Formula, Symmetry, Case, Theory, Remark, Result
monoclinic SnGa₄Sb₂Te, Cm, -, HSE06, -, density of states within about 0.4 eV of the Fermi level 0.056 states/eV per atom
orthorhombic RhPtYLa, Amm2, -, PET-MAD-S 1.6 (machine-learned potential), -, bulk modulus 75 GPa
Y6ZnSi2, Immm, -, r²SCAN, -, shear modulus 42.7 GPa; Young's modulus 104 GPa; Poisson ratio 0.21; density 4.67 g/cm³; hydrostatic bulk modulus 60.4 GPa; universal anisotropy index 0.07
amorphous Te₄₆Se₄₀Ge₁₄, -, -, r2SCAN+rVV10, a learned potential made the glass; this method failed its lab check; its conductivities tend to be low, Allen-Feldman thermal conductivity (600 K) 0.129 W/(m K)
orthorhombic NbLa₃O₄S₃, Pna2₁, -, r²SCAN, -, "electrons per atom (filled shells, O 2p) 4.7; band centre from the valence band top (filled shells, O 2p) -3.18 eV; electrons per atom (filled shells, S 3p) 4.7; band centre from the valence band top (filled shells, S 3p) -1.33 eV"
tetragonal AuNiPt₄, P4/mmm, -, r²SCAN, -, energy of formation 0.0 eV/atom
Sc3Ta2Pb2B8, P-6m2, -, r²SCAN, -, mean surface energy of the equilibrium shape 0.84 J/m²; share of the equilibrium shape on its main form of face 73 %; flatness of the equilibrium shape 4.93; elongation of the equilibrium shape 1; sphericity of the equilibrium shape 0.61; formation energy of a 5 nm particle -0.620 eV per atom
rock-salt yttrium antimonide, Fm3̄m, -, r²SCAN, -, elastic constant C33 153 GPa; elastic constant C44 28.6 GPa; elastic constant C66 28.6 GPa
tetragonal Al₂PtFe, P4/mmm, -, r²SCAN, -, net moment 0.5 μB/atom
tetragonal Co₅MoMg₂B₂, P4/mbm, -, r²SCAN, -, mean Bader basin volume (Mg) 5.0 Å³; mean Bader basin volume (Mo) 15.1 Å³; mean Bader basin volume (Co) 13.5 Å³; mean Bader basin volume (B) 8.5 Å³
monoclinic SnCdCu₂Se₃Te, Cm, -1.5% biaxial strain parallel to (010), HSE06, -, calculated band gap 0.7 eV
trigonal Al₂Co₂Ge, P3̄m1, -, SevenNet-0 (machine-learned potential), -, volume 13 Å³/atom
alpha-tin monoxide, -, -, r2SCAN+rVV10, -, free path beyond which half of the heat is carried at 300 K by the Boltzmann equation in r2SCAN 30.0 nm; share of the heat-carrying phonons' scattering that is by four-phonon collisions at 300 K by the Boltzmann equation in r2SCAN 5.7 %
hexagonal molybdenum dinitride (MoN₂), P6₃/mmc, -, r²SCAN, -, electron density of states mass 4.7 m_e; effective density of conduction states at 300 K 2.5e+20 per cm³; distance to the next conduction band 0.00 eV; hole mass 0.51 m_e; hole density of states mass 1.3 m_e; effective density of valence states at 300 K 3.5e+19 per cm³
CdTe2, Pa-3, -, r2SCAN+rVV10, -, binding energy of a hydrogen-like donor 10.1 meV; orbital radius of a hydrogen-like donor 33.8 Å; static permittivity that screens a point charge 21.0
amorphous Al₂O₃-SiO₂-BaO (molar ratio 26.6:40.5:32.9), -, -, r2SCAN with HSE06's shift, a learned potential made the glass, calculated Tauc gap 5.902 eV; refractive index at 633 nm 1.614
orthorhombic ammonium pentazolate (NH₄N₅), Pcca, -, r2SCAN+rVV10, -, hole mass (along c) 0.81 m_e; hole mass (along b) 27 m_e
Rh4Zn3Si, R-3m, -, r²SCAN, -, mean Bader basin volume (Rh) 15.8 Å³; mean Bader basin volume (Zn) 10.2 Å³; mean Bader basin volume (Si) 10.1 Å³
tetragonal Sn₃La₅, I4/mcm, Sn-119 Mossbauer data, r²SCAN, -, mean isomer shift against CaSnO3 or SnO2 1.87 mm/s
orthorhombic LaBa₂F₆, Immm, -, r²SCAN, -, elastic constant (C11) 113 GPa; elastic constant (C12) 55.5 GPa; elastic constant (C13) 33.7 GPa; elastic constant (C22) 96.4 GPa; elastic constant (C23) 56.3 GPa; elastic constant (C33) 113 GPa
rhombohedral In₄MgCaS₈, R3m, -, r²SCAN, -, largest shear thickness coupling k2 4.9 %; largest clamped film e31f 0.49 C/m²; largest harvesting figure 2.1 GPa
BiSiSe3, R-3, at 300 K, r2SCAN+rVV10, -, lattice thermal conductivity within one 100 nm grain (a) 2.2 W/(m K); lattice thermal conductivity within one 100 nm grain (b) 2.2 W/(m K); lattice thermal conductivity within one 100 nm grain (c) 0.50 W/(m K)
MgW0.9Mo0.1O4, P2/c, random alloy, HSE06, -, calculated band gap 4.5 eV
tetragonal Bi₂PrO₄Br, P4/mmm, -, r²SCAN, -, bulk modulus 69 GPa
hexagonal AlTi₄C₂S, P6̄m2, -, GGA-PBEsol, -, density of states within about 0.2 eV of the Fermi level 0.291 states/eV per atom; shear modulus (Hill average) 132.2 GPa; Young's modulus (Hill average) 312.3 GPa; elastic constant C11 339.9 GPa; elastic constant C12 71.71 GPa; elastic constant C13 84.33 GPa
tetragonal Ga₁₂PdCa₂, P4/mmm, -, r²SCAN, -, wavelength (dip in reflectance) 690 nm; reflectance (dip in reflectance) 58 %
La2CoS, Cmcm, -, r2SCAN+rVV10, -, plasma frequency 2.72 eV; rms Fermi velocity 4.26 ×10⁵ m/s; resistivity times mean free path 31.6 ×10⁻¹⁶ Ω m²; lowest plasma frequency 0.46 eV; highest plasma frequency 3.45 eV; resistivity times mean free path along best axis 20.0 ×10⁻¹⁶ Ω m²
tetragonal InSr₂Ba, I4/mmm, -, HSE06, -, bulk modulus 16 GPa
Cs2KThAt6, P4/mmm, -, r2SCAN+rVV10, -, mean Bader basin volume (Cs) 49.9 Å³; mean Bader basin volume (K) 20.1 Å³; mean Bader basin volume (Th) 26.9 Å³; mean Bader basin volume (At) 65.1 Å³
cubic ZnIrFeNb, F4̄3m, -, r²SCAN, -, largest spin moment within a sphere 2.60 μB
orthorhombic Pd₄MnV, Pmmm, -, r²SCAN, -, states at the Fermi level per eV per atom of its element (V 3d) 1.46; states at the Fermi level per eV per atom of its element (Mn 3d) 0.26; states at the Fermi level per eV per atom of its element (Pd 4d) 0.29
monoclinic Ag₂SbAsTe₄, P2/m, -, r2SCAN+rVV10, -, interband ε2 (3 eV) 12; interband ε2 (5 eV) 1.7